Calculated properties

r2SCAN+rVV10 predicts that monoclinic Rb3HoY2Te6 [C2/m, No. 12] (remark: 4f levels left out) has an energy above hull of 0.0 meV/atom, a density of 5.16 g/cm³ and a formation energy with spin-orbit coupling of -1.641 eV/atom.

r2SCAN+rVV10 predicts that rhombohedral NaHoSe2 [R-3m, No. 166] (at a temperature of 600 K) has a cubic forces at classical thermal displacements percent of harmonic of 29, a four phonon percent of heat carrying phonons scattering of 18 and a tunnelling percent of conductivity of 9.

r2SCAN+U gives NaPuSn2Cl8 [P-1] a magnetisation of 0.16 T.

r2SCAN+rVV10 predicts that monoclinic Y4GaPTe2 [P2/m, No. 10] has a plasma frequency of 2.16 eV, a rms Fermi velocity of 4.58 ×10⁵ m/s, a resistivity times mean free path of 50.7 ×10⁻¹⁶ Ω m², a lowest plasma frequency of 1.89 eV, a highest plasma frequency of 2.35 eV and a resistivity times mean free path along best axis of 41.9 ×10⁻¹⁶ Ω m².

r2SCAN+SOC gives electrons in WC-type NbN [P-6m2] (remark: The undoped crystal's own electrons and holes change the coefficient by 10 μV/K or more up to 10²¹ per cm³ at 300 K, up to 10²¹ at 600 K and up to 10²¹ at 900 K, and the second set's often at heavier doping and lower temperature too. Those values, of which some even have their sign reversed, hang on the overlap, and on giving electrons and holes the same relaxation time. r2SCAN can close a real gap. HSE06 gives these bands no gap) a Seebeck coefficient at 300 K (doping 1e+18 per cm³) of 29 μV/K, a Seebeck coefficient at 300 K (doping 1e+19 per cm³) of 29 μV/K, a Seebeck coefficient at 300 K (doping 1e+20 per cm³) of 26 μV/K and a Seebeck coefficient at 300 K (doping 1e+21 per cm³) of -21 μV/K.

rSCAN gives monoclinic Ba2CaGeTe4 [P2/m, No. 10] a computed band gap of 1.85 eV.

r2SCAN with HSE06 band edges predicts that a copper antisite on the silver site (Cu_Ag) in tetragonal AgCu2PS4 [I-42m, No. 121] (Δμ at the growth limit of lowest defect ΔH_f) has a formation energy with Fermi level in mid gap of 0.21 eV.

PBEsol predicts that trigonal Pd3MgCu2 [P-3m1, No. 164] has a lowest optical phonon at the zone centre (negative if imaginary) of 55.74 cm⁻¹, a resistivity from phonons at 300 K (in the basal plane) of 3.164 μΩ cm, a resistivity from phonons at 300 K (along c) of 3.561 μΩ cm, an electron-phonon coupling constant λ of 0.127 and an electrons' mean free path at 300 K of 28.68 nm.